Calculated properties

Crystal	Symmetry	Theory	Result
InGeTe₃	P3̄1m, No. 162	SCAN+rVV10	cell volume 319.2 Å³; number of atoms in the cell 10; volume per atom 31.92 Å³
ScZrRuRh	F4̄3m, No. 216	revTPSS	cell volume 267.3 Å³; number of atoms in the cell 16; volume per atom 16.70 Å³
Pd₃Co₅Si₈	Cm, No. 8	MACE-MPA-0 (machine-learned potential)	cell volume 409.5 Å³; number of formula units Z 2; volume per atom 12.80 Å³
Sr₂CaRu₃O₉	Cmmm, No. 65	SevenNet-0 (machine-learned potential)	cell volume 373.9 Å³; number of formula units Z 2
double perovskite NaCa₂IO₆	-	r²SCAN+rVV10	cell volume (20 atoms) 250.0 Å³
BiAlO₃	R3m, No. 160	SevenNet-l3i5 (machine-learned potential)	cell volume (hexagonal axes) 172.3 Å³; number of formula units Z 3
BaMgMnBi₂	I4̄m2, No. 119	r2SCAN	cell volume (10 atoms) 313.4 Å³
TaNiGe	P6̄2m, No. 189	PBEsol	cell volume 125.1 Å³; number of formula units Z 3